Computed values

r2SCAN+rVV10 gives rhombohedral Ag1 La6 Te8 [R-3] a Drude plasma frequency of 1.66 eV, a Fermi velocity vF (rms) of 2.80 ×10⁵ m/s, a ρλ of 53.8 ×10⁻¹⁶ Ω m², a min. plasma freq. of 1.41 eV, a maximum plasma frequency of 2.07 eV and a resistivity × MFP along the best axis of 39.7 ×10⁻¹⁶ Ω m².
DFT-r2SCAN gives tetragonal Fe2 Rh1 V1 [P4/mmm] a Drude plasma frequency of 4.76 eV, a Fermi velocity vF (rms) of 3.91 ×10⁵ m/s, a ρλ of 9.50 ×10⁻¹⁶ Ω m², a min. plasma freq. of 4.73 eV, a maximum plasma frequency of 4.77 eV and a resistivity × MFP along the best axis of 9.06 ×10⁻¹⁶ Ω m².
DFT-r2SCAN gives tetragonal Fe1 Mn1 [P4/nmm] a Drude plasma frequency of 2.70 eV, a Fermi velocity vF (rms) of 2.53 ×10⁵ m/s, a ρλ of 18.6 ×10⁻¹⁶ Ω m², a min. plasma freq. of 2.59 eV, a maximum plasma frequency of 2.91 eV and a resistivity × MFP along the best axis of 16.7 ×10⁻¹⁶ Ω m².
DFT-r2SCAN gives orthorhombic Ba4 Ge1 Pd3 [Pmm2] a Drude plasma frequency of 2.06 eV, a Fermi velocity vF (rms) of 3.17 ×10⁵ m/s, a ρλ of 43.8 ×10⁻¹⁶ Ω m², a min. plasma freq. of 1.11 eV, a maximum plasma frequency of 2.84 eV and a resistivity × MFP along the best axis of 24.7 ×10⁻¹⁶ Ω m².
r2SCAN+rVV10 predicts that tetragonal Sb1 Sc4 Te3 [I4/mmm] has a Drude plasma frequency of 4.08 eV, a Fermi velocity vF (rms) of 5.32 ×10⁵ m/s, a ρλ of 16.5 ×10⁻¹⁶ Ω m², a min. plasma freq. of 2.72 eV, a maximum plasma frequency of 4.61 eV and a resistivity × MFP along the best axis of 13.3 ×10⁻¹⁶ Ω m².
DFT-r2SCAN gives FeNi5Al4 [P4/mmm] a Drude plasma frequency of 5.73 eV, a Fermi velocity vF (rms) of 5.36 ×10⁵ m/s, a ρλ of 8.83 ×10⁻¹⁶ Ω m², a min. plasma freq. of 5.18 eV, a maximum plasma frequency of 5.98 eV and a resistivity × MFP along the best axis of 7.88 ×10⁻¹⁶ Ω m².
r2SCAN+rVV10 predicts that monoclinic Ag5 Cl12 In2 [C2/m] has a Drude plasma frequency of 1.34 eV, a Fermi velocity vF (rms) of 4.32 ×10⁵ m/s, a ρλ of 118 ×10⁻¹⁶ Ω m², a min. plasma freq. of 0.03 eV, a maximum plasma frequency of 2.32 eV and a resistivity × MFP along the best axis of 39.5 ×10⁻¹⁶ Ω m².